Task: estimate the MACE-MPA-0 (machine-learned potential) result for Ba₂AlAu [P3m1, #156].
Answer: conventional cell volume (Z = 1) 167.0 Å³ and volume per atom 41.74 Å³

Task: estimate the r2SCAN+rVV10 result for ZrW₂Te₆ [P-31m, #162].
Answer: volume of the unit cell (Z = 1) 246.8 Å³ and volume per atom 27.42 Å³

Task: estimate the SevenNet-0 (machine-learned potential) result for Au₂ScBO₄ [I-4, #82].
Answer: unit cell volume 204.2 Å³ and number of formula units Z 2

Task: estimate the r2SCAN result for KLi₃TiO₄ [P-1, #2].
Answer: volume of the unit cell (36 atoms) 421.6 Å³

Q: What does PBE give for CsCl-type LaZn [Pm-3m, #221]?
A: The cell volume is 53.30 Å³ and the number of formula units Z is 1.

Task: estimate the MACE-MPA-0 (machine-learned potential) result for PtGe [P4/nmm, #129].
Answer: volume of the unit cell (Z = 2) 64.66 Å³

Task: estimate the r2SCAN result for CuIn₁₂V₃O₂₈ [P1, #1].
Answer: volume of the conventional unit cell 518.3 Å³ and number of formula units Z 1

Task: estimate the MEAM (force field) result for NiAl₅ [P-3m1, #164].
Answer: unit cell volume (Z = 1) 91.81 Å³

Task: estimate the SevenNet-l3i5+D3(BJ) (machine-learned potential) result for SrMg₅O₆ [C2/m, #12].
Answer: volume of the unit cell 256.9 Å³, number of atoms in the cell 24 and volume per atom 10.70 Å³

Task: estimate the PET-OMat-S (machine-learned potential) result for ZrSiTe [P4/nmm, #129].
Answer: unit-cell volume 140.5 Å³ and number of formula units Z 2

Task: estimate the PBEsol result for Ti₅C₂N₃ [C2/m, #12].
Answer: volume of the unit cell 190.6 Å³, number of atoms in the cell 20 and volume per atom 9.532 Å³

Q: What does PET-MAD-S 1.6 (machine-learned potential) give for BeTlBr₃ [C2/m, #12]?
A: The conventional cell volume (Z = 4) is 596.5 Å³.

Q: What does HSE06+D3 give for LaCu₂AlTe₄ [I-42m, #121]?
A: The conventional cell volume is 413.0 Å³ and the number of atoms in the cell is 16.

Task: estimate the r2SCAN result for Ti₂CAs [P6₃/mmc, #194].
Answer: volume of the unit cell 106.1 Å³ and number of formula units Z 2

Task: estimate the OFR2 result for ordered Sn₀.₁₂₅Ge₀.₆₂₅Si₀.₂₅ [I-4, #82].
Answer: unit cell volume (16 atoms) 368.0 Å³ and volume per atom 23.00 Å³

Q: What does GFN1-xTB (tight binding) give for Al2In2NP2As [Pm]?
A: The unit cell volume (8 atoms) is 169.3 Å³.